First-principles data

We ran DFT (PBEsol) on MoRuCo4 (space group F-43m) (remark: doubtful; another spin order may be lower) and found that its magnetic moment per formula unit is 5.50 μB.